First-principles data

formula	space group	case	method	remark	result
C12H12Br2CdN2O2	#2	hole transport	HSE06 + SOC	The holes are so heavy that they may hop rather than move in bands, which the calculation assumes	Seebeck coefficient S at T = 900 K and doping concentration 1e+18 cm⁻³ 778 μV/K; Seebeck coefficient S at T = 900 K and doping concentration 1e+19 cm⁻³ 580 μV/K; Seebeck coefficient S at T = 900 K and doping concentration 1e+20 cm⁻³ 381 μV/K; Seebeck coefficient S at T = 900 K and doping concentration 1e+21 cm⁻³ 178 μV/K
P63/mmc Re(10-10) on Fm-3m PbSe(100)	-	-	r2SCAN+rVV10	this method failed a lab check: work of separation	work of separation per unit area 2.13 J/m2